DFT results

Compound; Symmetry; Case; Functional; Remark; Result; observed
C3H7NO2Te; P212121, No. 19; -; DFT (LDA); doubtful; hole eff. mass (directional harmonic avg.) 6.224 m₀; -
LaLuO3; P3m1; -; optB88-vdW; -; hole eff. mass (directional harmonic avg.) 1.159 m₀; -
K2SnAs2; Ibam; -; DFT (r2SCAN); doubtful; hole eff. mass (directional harmonic avg.) 1.389 m₀; -
MgCoSn2O6; R3; -; r²SCAN+rVV10; -; "hole eff. mass (directional harmonic avg.) 7.829 m₀; maximum local spin moment 2.633 μ_B"; -
Ba2 Cu1 F1 O2; R-3m, No. 166; -; TASK; doubtful; hole eff. mass (directional harmonic avg.) 7.128 m₀; -
Mo2 O8 Pb1 Sn1; P21, No. 4; -; DFT-PBEsol; -; "hole eff. mass (directional harmonic avg.) 2.356 m₀; ω_max(Γ) of the simulation cell 919.3 cm⁻¹; E_mix (ref. MoSnO4 and MoPbO4, both P213) -1.128 meV per atom"; -
Ba1 O8 Sn1 V2; P-3m1, No. 164; -; DFT-PBEsol; doubtful; hole eff. mass (directional harmonic avg.) 2.031 m₀; -
Al6 In1 Sb7; R3, No. 146; -; revTPSS; -; hole eff. mass (directional harmonic avg.) 0.179 m₀; -
SnSe; I4/m; at 1 GPa; DFT-PBEsol; -; hole eff. mass (directional harmonic avg.) 0.154 m₀; SnSe (orthorhombic, Pnma) at ambient pressure: hole mass = 0.15 m_e (density-of-states)
Cd1 Cu2 Ga2 S6 Zn1; P1, No. 1; -; DFT-PBEsol; -; "hole eff. mass (directional harmonic avg.) 0.318 m₀; Voigt–Reuss–Hill shear modulus 31.75 GPa; Young's modulus E in the Hill approximation 84.04 GPa; ω_max(Γ) of the simulation cell 366.5 cm⁻¹; E_mix (ref. CuCdGaS3 and CuZnGaS3, both Cm) -1.489 meV per atom; Poisson's ratio ν_H in the Hill approximation 0.324"; -
K2OsO2BrCl3; Fmm2; -; MS0; doubtful; hole eff. mass (directional harmonic avg.) 2.234 m₀; -
Zn2SeTe; I-42d; -; DFT-PBEsol; -; "hole eff. mass (directional harmonic avg.) 0.220 m₀; Voigt–Reuss–Hill shear modulus 26.16 GPa; Young's modulus E in the Hill approximation 68.11 GPa; ΔE relative to P3m1 -20.86 meV per atom; Poisson's ratio ν_H in the Hill approximation 0.302"; -
Al2 Ga3 In1 N6; P1, No. 1; -; MN15-L; -; hole eff. mass (directional harmonic avg.) 0.518 m₀; -
Mg4Zn3O7; R-3m; -; DFT (r2SCAN); -; hole eff. mass (directional harmonic avg.) 1.250 m₀; -
Ba1 O8 Sr1 W2; I-4, No. 82; -; mTASK; doubtful; hole eff. mass (directional harmonic avg.) 2.917 m₀; -
Cd1 Ge2 O8 Zn3; R-3m, No. 166; -; BLYP; -; hole eff. mass (directional harmonic avg.) 1.339 m₀; -